r²SCAN+rVV10 shifted to the HSE06 gap predicts that Cs2EuCl4 (I4/mmm) has a refractive index at long wavelengths of 1.61, an electronic permittivity of 2.58, a refractive index at 589 nm of 1.64, a birefringence at long wavelengths of 0.013, a birefringence at 589 nm of 0.025 and a Abbe number of 20.
r²SCAN shifted to the HSE06 gap predicts that AgAsO3 (C2/m) has a refractive index at long wavelengths of 2.02, an electronic permittivity of 4.08, a refractive index at 589 nm of 2.09, a birefringence at long wavelengths of 0.070, a birefringence at 589 nm of 0.103 and an onset of direct absorption at 1 per μm of 2.80 eV.
r²SCAN+U shifted to the HSE06 gap gives CoSnTeO6 (P-31c) a refractive index at long wavelengths of 1.98, an electronic permittivity of 3.91, a refractive index at 589 nm of 2.02, a birefringence at long wavelengths of 0.074, a birefringence at 589 nm of 0.070 and a Abbe number of 29.
r²SCAN shifted to the HSE06 gap gives BaFe2Se4 (I4/m) a refractive index at long wavelengths of 2.80, an electronic permittivity of 7.86, a refractive index at 589 nm of 3.50, a birefringence at long wavelengths of 0.254, a birefringence at 589 nm of 0.411 and an onset of direct absorption at 1 per μm of 2.26 eV.
r²SCAN shifted to the HSE06 gap with spin–orbit coupling gives NaSr2BiS4 (Imma) a refractive index at long wavelengths of 2.56, an electronic permittivity of 6.57, a refractive index at 589 nm of 2.95, a birefringence at long wavelengths of 0.141, a birefringence at 589 nm of 0.327 and an onset of direct absorption at 1 per μm of 2.18 eV.
r²SCAN shifted to the HSE06 gap predicts that Ba2AlPaO6 (Fm-3m) has a refractive index at long wavelengths of 1.97, an electronic permittivity of 3.90, a refractive index at 589 nm of 2.00, a Abbe number of 45, an onset of direct absorption at 1 per μm of 5.19 eV and a computed onset above band gap of 0.06 eV.
r²SCAN shifted to the HSE06 gap predicts that triple perovskite NaBa3Ir2O9 (P63/mmc) has a refractive index at long wavelengths of 2.64, an electronic permittivity of 6.97, a birefringence at long wavelengths of 0.530, a birefringence at 589 nm of 0.565 and an onset of direct absorption at 1 per μm of 1.15 eV.
r²SCAN shifted to the HSE06 gap gives La4Ti5O2S12 (Amm2) a refractive index at long wavelengths of 3.07, an electronic permittivity of 9.43, a refractive index at 589 nm of 2.70, a birefringence at long wavelengths of 0.208, a birefringence at 589 nm of 0.150 and an onset of direct absorption at 1 per μm of 1.21 eV.